We ran r2SCAN on Mg$_{7}$Al$_{13}$ (space group P-3m1) and found that its interband ε2 (3 eV) is 7.7 and its interband ε2 (5 eV) is 1.7.
When FeTa$_{2}$Te$_{6}$ (space group C2/m) is calculated with r2SCAN+rVV10, the volume is 26.0 Å³/atom.
We ran r2SCAN+rVV10 on Ba$_{3}$SiS$_{5}$ (space group I4/mcm) and found that its electron density of states mass is 1.3 m_e, its effective density of conduction states at 300 K is 3.5e+19 per cm³, its distance to the next conduction band is 0.36 eV, its hole mass is 0.75 m_e, its hole density of states mass is 0.82 m_e and its effective density of valence states at 300 K is 1.9e+19 per cm³.
When a (110) slab of MnFe$_{3}$CoNi (space group P4mm) (3.5 Å film) is calculated with HSEsol, the net moment is 2.69 μB/atom.
We ran r2SCAN with HSE06 band edges on Si on Sb's site in Sr2ScSbO6 (space group P21/c) (remark: further charges may be stable) and found that its transition level above valence band (0/-1) is 1.42 eV and its transition level below conduction band (0/-1) is 4.29 eV.
When RbSrSbCl$_{6}$ (space group P312) is calculated with HSE06+BSE, the binding energy of the lowest direct exciton is 1.274 eV, the energy of the lowest bright exciton is 3.202 eV and the refractive index at 589 nm with excitons is 1.984.
We ran HSE06 on the (110) surface of ZnBeGe2N4 (space group I-4) (ending in N over BeGe, from the bulk band edges) and found that its surface ionization energy is 7.15 eV.
We ran r2SCAN on ordered Ga$_{0.5}$Al$_{0.5}$Sb (space group P-4m2) (temperature: 300) and found that its lattice thermal conductivity in its best direction at 300 K by the Boltzmann equation in r2SCAN is 45.36 W/(m K), its mean lattice thermal conductivity with one isotope of each element at 300 K by the Boltzmann equation in r2SCAN is 44.71 W/(m K), its share of the heat-carrying phonons' scattering that is by four-phonon collisions at 300 K by the Boltzmann equation in r2SCAN is 18.4 %, its free path beyond which half of the heat is carried at 300 K by the Boltzmann equation in r2SCAN is 1162.4 nm, its lattice thermal conductivity along a at 300 K by the Boltzmann equation in r2SCAN is 45.36 W/(m K) and its lattice thermal conductivity along b at 300 K by the Boltzmann equation in r2SCAN is 45.36 W/(m K).
We ran r2SCAN on LiCa$_{4}$F$_{10}$ (space group C2/m) and found that its energy of formation is -3.79 eV/atom.
When Pd$_{2}$ZrAl (space group P6$_{3}$/mmc) is calculated with r2SCAN, the unscreened plasma energy of free electrons is 4.57 eV, the least unscreened plasma energy over polarisations is 3.69 eV, the lowest plasmon is 13.68 eV, the sunlight absorbed by an opaque piece is 48 %, the daylight through a 10 nm film is 27 % and the width of hyperbolic range is 0.00 eV.
We ran PET-OMAD-S+D3(BJ) (machine-learned potential) on IBr$_{3}$ (space group P-1) (at 1 GPa) and found that its lowest optical phonon at the zone centre (negative if imaginary) is 43.66 cm⁻¹.
When the Fm-3m Au(110)/Ia-3d Y$_{3}$Al$_{5}$O$_{12}$(110) interface is calculated with r2SCAN+rVV10, the shortest distance across is 2.09 Å.
When La$_{3}$Ni (space group Cmcm) is calculated with r2SCAN, the states at the Fermi level is 1.28 per eV per atom.
We ran r2SCAN on the (101) surface of Sr2GdO4 (space group Pbam) (ending in O over O and Sr) and found that its tensile surface stress averaged over directions is -0.2 N/m.
When the P2$_{1}$/c Ba$_{3}$P$_{14}$(010)/Pbam Ca$_{2}$SnO$_{4}$(101) interface is calculated with r2SCAN+rVV10 with HSE06 band edges, the valence offset (film less substrate) is 1.73 eV and the conduction offset (film less substrate) is -0.31 eV.
When Zr3CoZn (space group C2/m) is calculated with r2SCAN, the states at the Fermi level per eV per atom of its element (Zr 4d) is 1.22, the states at the Fermi level per eV per atom of its element (Co 3d) is 0.79 and the states at the Fermi level per eV per atom of its element (Zn 3d) is 0.024.
We ran r2SCAN on Ca$_{3}$La$_{4}$O$_{9}$ (space group R3) and found that its distance to the next valence band is 0.10 eV.
We ran r2SCAN+rVV10 on Ca4Ru (space group Ibam) and found that its resistivity times mean free path along worst axis is 20.1 ×10⁻¹⁶ Ω m².
We ran r2SCAN on AgZnGa6 (space group C2/m) and found that its unscreened plasma energy of free electrons is 6.64 eV, its least unscreened plasma energy over polarisations is 5.70 eV, its lowest plasmon is 13.35 eV, its plasmonic quality −ε1/ε2 at 633 nm is 0.98, its sunlight absorbed by an opaque piece is 19 % and its daylight through a 10 nm film is 11 %.
When LiBiSnCl$_{6}$ (space group P-31c) is calculated with r2SCAN, the r2SCAN gap without the coupling is 2.91 eV.
When Na$_{5}$Tm$_{4}$Si$_{4}$O$_{16}$F (space group I-4) is calculated with r2SCAN, the vibrational free energy (50 K) is 73 meV/atom, the vibrational free energy (100 K) is 71 meV/atom, the vibrational free energy (200 K) is 62 meV/atom, the vibrational free energy (298 K) is 45 meV/atom, the vibrational free energy (600 K) is -41 meV/atom and the vibrational free energy (1000 K) is -210 meV/atom.
When F on O's site next to a vacancy of N in Si2N2O (space group Cmc21) is calculated with r2SCAN (remark: F_O–v_N(+4) may not be converged; F_O–v_N can rearrange into a lower defect; at or just beyond a band edge in HSE06), the transition level above valence band (+4/+2) is -0.75 eV.
We ran r2SCAN on SrHfN$_{2}$ (space group P4/nmm) and found that its distance to the next valence band is 0.00 eV.
We ran r2SCAN on Rh$_{4}$Ge$_{3}$P (space group Pm) and found that its electrons per atom (filled shells, P 3p) is 3.3 and its band centre from the Fermi level (filled shells, P 3p) is -4.74 eV.
We ran r2SCAN+U on Sr4CaYCu4Co2O14 (space group C2/m) and found that its nearest neighbours (Co–O) is 1.81 Å, its nearest neighbours (Cu–O) is 1.90 Å, its nearest neighbours (Y–O) is 2.38 Å, its nearest neighbours (Sr–O) is 2.39 Å and its nearest neighbours (Ca–O) is 2.42 Å.
When DyCoAl$_{2}$ (space group Cmcm) is calculated with PBEsol, the volume is 16.9 Å³/atom.
When amorphous Fe85P15 is calculated with r2SCAN (remark: a learned potential made the glass), the harmonic heat capacity (100 K) is 0.246 J/(g K), the harmonic heat capacity (150 K) is 0.340 J/(g K), the harmonic heat capacity (200 K) is 0.390 J/(g K), the harmonic heat capacity (250 K) is 0.418 J/(g K), the harmonic heat capacity (300 K) is 0.435 J/(g K) and the harmonic heat capacity (400 K) is 0.454 J/(g K).
We ran an optimally tuned hybrid (PBE-based) on ordered CdTe$_{0.75}$Se$_{0.25}$ (space group Pmm2) and found that its tuned share of exact exchange at short range is 33.5 % and its spread of the Wannier function that it's tuned on is 3.59 Å².
We ran r2SCAN on Ba$_{3}$YPd$_{2}$O$_{9}$ (space group P-3m1) and found that its field gradient Vzz (Y) is -0.65 ×10²¹ V/m² and its field gradient's asymmetry (Y) is 0.00.
When HfIrAuZn (space group I-4m2) is calculated with r2SCAN, the plasma frequency is 1.69 eV, the rms Fermi velocity is 3.73 ×10⁵ m/s, the resistivity times mean free path is 76.8 ×10⁻¹⁶ Ω m², the lowest plasma frequency is 1.54 eV, the highest plasma frequency is 1.76 eV and the resistivity times mean free path along best axis is 74.8 ×10⁻¹⁶ Ω m².
We ran HSE06 on TaRu$_{3}$ (space group P6$_{3}$/mmc) (remark: doubtful: it includes the strain energy of another functional's geometry) and found that its energy of formation is -0.26 eV/atom.
We ran PBEsol on Nb$_{4}$ZnSiC$_{2}$ (space group P-6m2) (on the lattice of Nb4ZnAlC2) and found that its density of states within about 0.2 eV of the Fermi level is 0.520 states/eV per atom.